Crystal	Symmetry	Theory	Index of refraction along a at a wavelength of 589 nm	Refractive index along the b axis at 589 nm	n (E ∥ c, λ = 589 nm)
ordered KNa0.5Li0.5Te	Ibam	r2SCAN+rVV10 shifted to the HSE06 gap	2.19	2.21	2.19